DFT results

hybrid DFT (HSE06) gives MgAg2SiSe3S (Cm, no. 8) a phonon thermal conductivity in the direction of highest conductivity at 300 K from HSE06 Boltzmann transport calculations of 1.25 W m⁻¹ K⁻¹.

DFT (r2SCAN) predicts that Na4Al3Si3O12 (P-43n) has a main component Vzz of the EFG tensor at Na of 0.53 ×10²¹ V/m², an EFG asymmetry parameter η at the Na site of 0.00, a magnitude of CQ(Na) of 1.34 MHz, a highest zero-field quadrupole resonance frequency of the Na nuclei of 0.669 MHz, a main component Vzz of the EFG tensor at Al of -0.32 ×10²¹ V/m² and an EFG asymmetry parameter η at the Al site of 0.00.

DFT (r2SCAN) gives RuBi2LiO6 (P21/c, no. 14) an electron mass 10° off the a-axis of 2.5 m_0, an electron m* (∥ b) of 4.0 m_0 and a me* at 10° from the ab-plane normal of 6.0 m_0.

DFT (r2SCAN) predicts that Rh2La2Ca (P4/mbm, no. 127) has a minimum La–Rh interatomic distance of 3.01 angstrom and a minimum Ca–Rh interatomic distance of 3.08 angstrom.

DFT (r2SCAN) predicts that MgCuP2O7 (P-1, no. 2) (absolute temperature 600 K) has an ω at 50% κph accumulation of 73 cm^-1 and an ω at 90% κph accumulation of 309 cm^-1.

r²SCAN with HSE06 band edges predicts that interstitial H in CaMgSi (Pnma) (in the growth that favours it most) (remark: further charges may be stable) has a charge-state +1 formation energy (EF at the VB maximum) of 0.95 eV and a charge-state -1 formation energy (EF at the VB maximum) of 0.97 eV.

hybrid DFT (HSE06) gives Cs2InBiI6 (Fm-3m) (+3% biaxial strain in the (111) plane) a computed electronic band gap of 1.16 eV.

r²SCAN+rVV10 predicts that amorphous Zr40Hf39Al21 oxynitride with 7% N (remark: a learned potential made the glass) has an ion-clamped dielectric constant of 4.48 and a static dielectric constant κ of 20.7.

r²SCAN+rVV10 predicts that Ga2Mg2S5 (P-3m1, no. 164) has an incompressibility of 47 GPa.

r²SCAN+rVV10 predicts that ScAuTe2 (P21/c, no. 14) has a computed smallest direct gap including spin–orbit coupling (SOC) of 0.57 eV.

r²SCAN+D3(BJ) gives C6H10Se6 (C2, no. 5) (6 GPa) an electron effective mass of 1.13 m_0.

hybrid DFT (HSE06) gives Ag2RbPSe4 (I-42m, no. 121) a computed electronic band gap of 1.30 eV.

DFT (PBEsol) predicts that 6H-AlCaSi has an average volume per atom of 21.6 Å³/atom.

rev-vdW-DF2 gives CdSn2GeSeSTe2 (Pm, no. 6) (1/1 SL) a mean density of states in a window of roughly ±0.4 eV centred on EF of 0.194 states/eV per atom.

r²SCAN+rVV10 with HSE06 band edges gives Pnma SrH2(001) on P-6c2 BaTiSi3O9(0001) a valence band offset of the film with respect to the substrate of 2.16 eV and a conduction band offset of the film with respect to the substrate of 1.30 eV.

DFT (r2SCAN) predicts that Nb4Ti2C3 (P-3m1, no. 164) has a lattice parameter a of 3.102 angstrom, a lattice parameter c of 14.85 angstrom, a density of 6.754 g/cm3 and an average nearest-neighbor distance of 2.170 angstrom.